DFT results

When NiSeS (P2_13) (calculated at 600 K) is calculated with r2SCAN, the median free path (heat carriers) is 19 nm, the median speed (heat carriers) is 3.0 km/s and the median lifetime (heat carriers) is 5.4 ps. We ran r2SCAN+rVV10 on SrCaZnSbAs (Cmc21) (at 600 K) and found that its median free path (heat carriers) is 8.4 nm, its median speed (heat carriers) is 1.9 km/s and its median lifetime (heat carriers) is 4.4 ps. When ScAl3N4 (Cm) (calculated at 600 K) is calculated with r2SCAN, the median free path (heat carriers) is 43 nm, the median speed (heat carriers) is 5.0 km/s and the median lifetime (heat carriers) is 8.3 ps. When huntite-type NdFe3(BO3)4 (calculated at 600 K) is calculated with r2SCAN+U, the median free path (heat carriers) is 2.6 nm, the median speed (heat carriers) is 2.6 km/s and the median lifetime (heat carriers) is 0.97 ps. We ran r2SCAN+rVV10 on Hg3BeTe4 (P-43m) (calculated at 300 K) and found that its median free path (heat carriers) is 29 nm, its median speed (heat carriers) is 1.3 km/s and its median lifetime (heat carriers) is 16 ps. We ran r2SCAN on Cu2MnGeS4 (Pmn2_1) (calculated at 300 K) and found that its median free path (heat carriers) is 120 nm, its median speed (heat carriers) is 2.4 km/s and its median lifetime (heat carriers) is 42 ps. We ran r2SCAN on Li6WN4 (P4_2/nmc) (calculated at 300 K) and found that its median free path (heat carriers) is 56 nm, its median speed (heat carriers) is 3.8 km/s and its median lifetime (heat carriers) is 13 ps. We ran r2SCAN+rVV10 on ZnBeTe2 (Pmn21) (at 300 K) and found that its median free path (heat carriers) is 170 nm, its median speed (heat carriers) is 2.1 km/s and its median lifetime (heat carriers) is 84 ps. We ran r2SCAN on Li5ReN4 (Pmmn) (at 300 K) and found that its median free path (heat carriers) is 55 nm, its median speed (heat carriers) is 3.1 km/s and its median lifetime (heat carriers) is 16 ps. We ran r2SCAN+rVV10 on FrZnI3 (Cmc2_1) (calculated at 300 K) and found that its median free path (heat carriers) is 4.1 nm, its median speed (heat carriers) is 0.96 km/s and its median lifetime (heat carriers) is 3.9 ps. We ran r2SCAN+rVV10 on Pd2GeO6 (C2/m) (calculated at 600 K) and found that its median free path (heat carriers) is 39 nm, its median speed (heat carriers) is 4.5 km/s and its median lifetime (heat carriers) is 8.1 ps. When ScAlCr2O6 (R3) (calculated at 600 K) is calculated with r2SCAN+U, the median free path (heat carriers) is 26 nm, the median speed (heat carriers) is 4.7 km/s and the median lifetime (heat carriers) is 5.0 ps. We ran r2SCAN on BaSnO2 (P2_1/c) (calculated at 300 K) and found that its median free path (heat carriers) is 14 nm, its median speed (heat carriers) is 2.0 km/s and its median lifetime (heat carriers) is 6.6 ps. We ran r2SCAN on SrCa2WN4 (Pbca) (calculated at 600 K) and found that its median free path (heat carriers) is 17 nm, its median speed (heat carriers) is 2.5 km/s and its median lifetime (heat carriers) is 5.3 ps. We ran r2SCAN+U on CaZnCoF6 (P-31c) (calculated at 300 K) and found that its median free path (heat carriers) is 23 nm, its median speed (heat carriers) is 2.6 km/s and its median lifetime (heat carriers) is 7.3 ps. When Pr3UO6Cl3 (P6_3/m) (calculated at 300 K) is calculated with r2SCAN, the median free path (heat carriers) is 17 nm, the median speed (heat carriers) is 2.3 km/s and the median lifetime (heat carriers) is 6.0 ps.